When hexagonal Ti₃Cr₃SnGeSi (P-6, #174) (double counting: fixed, bands: pbesol, kelvin: 600) is calculated with PBEsol+DMFT at 600 K with a fixed double counting, the relative DMFT spectral weight of the magnetic ions at the poorer gap edge (taken as 0 for no gap or a gap set by a wide band) is 0.00 %.
We ran r2SCAN+DMFT at 600 K on monoclinic Ti₂Si₂O₇ (P2₁/c, #14) and found that its relative DMFT spectral weight of the magnetic ions at the poorer gap edge (taken as 0 for no gap or a gap set by a wide band) is 92 %.
When tetragonal RuOs₂O₆ (P4₂/mnm, #136) (double counting: following, bands: r2scan, kelvin: 600) is calculated with r2SCAN+DMFT at 600 K, the relative DMFT spectral weight of the magnetic ions at the poorer gap edge (taken as 0 for no gap or a gap set by a wide band) is 0.00 %.
We ran PBEsol+DMFT at 600 K with a fixed double counting on tetragonal Mn₂Ni (I4/mmm, #139) and found that its relative DMFT spectral weight of the magnetic ions at the poorer gap edge (taken as 0 for no gap or a gap set by a wide band) is 0.00 %.
When tetragonal Ni₂Pd₃ (I4/mmm, #139) (double counting: following, bands: r2scan, kelvin: 600) is calculated with r2SCAN+DMFT at 600 K, the relative DMFT spectral weight of the magnetic ions at the poorer gap edge (taken as 0 for no gap or a gap set by a wide band) is 0.00 %.
We ran r2SCAN+DMFT at 600 K with U = 4 eV on orthorhombic AlVBO₄ (Pnma, #62) (u: 4.0, double counting: following, bands: r2scan, kelvin: 600) and found that its relative DMFT spectral weight of the magnetic ions at the poorer gap edge (taken as 0 for no gap or a gap set by a wide band) is 94 %.
When orthorhombic RuIrO₄ (Cmmm, #65) is calculated with PBEsol+DMFT at 600 K, the relative DMFT spectral weight of the magnetic ions at the poorer gap edge (taken as 0 for no gap or a gap set by a wide band) is 0.00 %.
We ran r2SCAN+DMFT at 600 K with a fixed double counting on orthorhombic Fe₅CoGa₂ (Pbam, #55) and found that its relative DMFT spectral weight of the magnetic ions at the poorer gap edge (taken as 0 for no gap or a gap set by a wide band) is 0.00 % and its mean persistent Fe moment (DMFT) is 1.78 μ_B.